First-principles data

r2SCAN+U shifted to the HSE06 gap predicts that monoclinic NiMg2SbO6 in P2_1/m has a refractive index extrapolated to infinite wavelength of 2.29, an ε∞ of 5.23, a refractive index at a wavelength of 589 nm of 2.78, a double refraction at long wavelengths of 0.477, a birefringence value (Δn) at λ = 589 nm of 1.345 and an absorption threshold for vertical transitions at α = 1 μm⁻¹ of 1.72 eV. r2SCAN+SOC gives n-type conduction in orthorhombic PtCa2O4 in Cmmm a maximum PF/τ at 300 K of 18 ×10¹⁰ W/(m K² s), a maximum PF/τ at 600 K of 33 ×10¹⁰ W/(m K² s) and a maximum PF/τ at 900 K of 40 ×10¹⁰ W/(m K² s). r2SCAN+rVV10 with HSE06 band edges gives a Te vacancy (V_Te) in monoclinic Ba2GeTe2Se2 in P2_1/m (2e site at (0.61, 0.25, 0.91), most favorable growth conditions for the defect) (remark: further charges may be stable) a defect formation energy of the +2 charge state for EF at the valence band edge of 1.04 eV, a defect formation energy of the +1 charge state for EF at the valence band edge of 0.90 eV and a defect formation energy of the 0 charge state for EF at the valence band edge of 1.03 eV. r2SCAN and HSE06 predicts that LaYbO3 in Pnma has a total (electronic + ionic) dielectric constant of 29.6. Measurements on it find a static permittivity of 26 (ceramic, at 7 GHz).